DFT results

formula & space group & functional & result \\
\hline
potassium cuprate(III) & Pmmm & hybrid DFT (HSE06) & cell volume (Z = 1) 57.28 Å³ \\
dimolybdenum nitride & R-3m & r²SCAN+D3(BJ) & cell volume (hexagonal axes, 9 atoms) 106.9 Å³; volume per atom 11.87 Å³ \\
AuCuPS$_{4}$ & I-4 & WC & cell volume 285.2 Å³; number of atoms in the cell 14 \\
Ruddlesden-Popper K$_{3}$Co$_{2}$F$_{7}$ & - & r²SCAN+U & cell volume (Z = 2) 349.2 Å³; volume per atom 14.55 Å³ \\
BaCu$_{2}$P$_{2}$ & I4/mmm & DFT (r2SCAN) & cell volume 179.7 Å³; number of formula units Z 2 \\
CoNiGeSi & Pmm2 & DFT-PBEsol & cell volume 47.28 Å³; number of formula units Z 1 \\
NaP$_{2}$BiSe$_{6}$ & P2$_{1}$ & DFT-PBE & cell volume 536.4 Å³; number of atoms in the cell 20 \\
HgNiO$_{2}$ & R-3m & DFT (LDA) & cell volume (hexagonal axes) 140.9 Å³; number of formula units Z 3 \\
Ga2AsTe & R-3m & PET-MAD-S 1.6 (machine-learned potential) & cell volume (hexagonal axes, Z = 3) 259.9 Å³ \\
YScGaN3 & P3m1 & DFT-PBE & cell volume (Z = 1) 71.81 Å³ \\
TiVO3 & R-3 & r²SCAN+U & cell volume (hexagonal axes) 314.7 Å³; number of atoms in the cell 30; volume per atom 10.49 Å³ \\
SrCuPtGe$_{2}$ & I-4m2 & optPBE-vdW & cell volume 200.8 Å³; number of formula units Z 2; volume per atom 20.08 Å³ \\
Zn$_{6}$TeS$_{2}$Se$_{3}$ & C2 & Stillinger-Weber (force field) & cell volume 547.8 Å³; number of formula units Z 2 \\
UWO6 & P21/c & r²SCAN+U & cell volume 529.0 Å³; number of formula units Z 4 \\
W$_{2}$PtAl$_{5}$ & P4/mmm & DFT-PBEsol & cell volume (Z = 1) 119.7 Å³; volume per atom 14.97 Å³ \\
Zn4S3Te & P3m1 & Stillinger-Weber (force field) & cell volume 177.5 Å³; number of atoms in the cell 8 \\